Simulation summary

Task: estimate the DFT-r2SCAN result for Bi3AlO6 in Cmc2_1.
Answer: K 39 GPa

Task: estimate the r2SCAN+U result for TlCuO in I4/m.
Answer: incompressibility 24 GPa

Task: estimate the r2SCAN+U result for CrO(OH) in Pmn2_1.
Answer: maximum local moment m_max 2.41 Bohr magnetons, net magnetization 0.00 T and E(lowest non-FM order) − E(FM) -3 meV per magnetic atom

Task: estimate the DFT-r2SCAN result for ScIn2N3 in P3m1 (-2% isotropic strain within the (0001) plane).
Answer: calculated band gap 1.04 eV

Task: estimate the r2SCAN+rVV10 and r2SCAN result for Sr4GeP4 in P-43n.
Answer: elastic stiffness constant C11 105 GPa, elastic stiffness constant C12 27.4 GPa and elastic stiffness constant C44 29.6 GPa

Q: What does DFT-HSE06 give for Ti3Mo2 in R-3m (+2% isotropic strain within the (0001) plane)?
A: The lowest optical phonon frequency at Γ (imaginary shown as negative) is 123.7 cm^-1.

Q: What does DFT-r2SCAN give for BeAl2SiN4 in I-42m?
A: The density is 3.25 g/cm3, the signed distance to the hull of all other phases (positive above) is 50 meV per atom and the cohesive energy per atom is 5.82 eV/atom.

Q: What does DFT-r2SCAN give for Ta2Cr in Cmcm?
A: The nearest-neighbour Ta–Cr distance is 2.61 Å.

Q: What does r2SCAN+rVV10 with HSE06 band edges give for N on S's site in RbPaS3 in Pm-3m (in the growth that favours it most)?
A: The formation energy for EF in the middle of the band gap is 1.58 eV.

Q: What does DFT-r2SCAN give for Sn2TiS5Se in Cm?
A: The calculated band gap is 0.44 eV.

Task: estimate the DFT-r2SCAN result for the (031) facet of AuV2S4 in Imm2 (top layer V, then S and S, from the bulk band edges).
Answer: VBM depth below vacuum 5.64 eV

Q: What does r2SCAN+rVV10 give for stannite Ag2CdGeSe4 in I-42m?
A: The E_hull is 21 meV per atom, the cohesive energy per atom is 3.15 eV/atom and the density is 5.72 g/cm3.